Computed values

Compound & Symmetry & Case & Theory & Result \\
\hline
CaNi2GaSi & I4mm & - & PBEsol+DMFT & electronic heat capacity coefficient γ 7.900 mJ/(mol K²) \\
Sr$_2$PdScO$_6$ & P2$_1$/c, No. 14 & - & r2SCAN & vibrational entropy (50 K) 15 J/(mol K); vibrational entropy (100 K) 60 J/(mol K); vibrational entropy (200 K) 151 J/(mol K); vibrational entropy (298 K) 226 J/(mol K); vibrational entropy (600 K) 381 J/(mol K); vibrational entropy (1000 K) 504 J/(mol K) \\
PtNi$_4$ & I4/m, No. 87 & uniaxially strained by -4.5% along [110], zero transverse strain & PBEsol+DMFT & electronic heat capacity coefficient γ 60.00 mJ/(mol K²) \\
Hf2TiTaAl3 & P6mm & - & r2SCAN, harmonic & ratio of the lowest phonon gap's upper edge to its lower (1 if there is no gap) by r2SCAN 1; zero-point energy by r2SCAN 39.2 meV per atom; vibrational entropy at 298 K by r2SCAN 200.9 J/(mol K) \\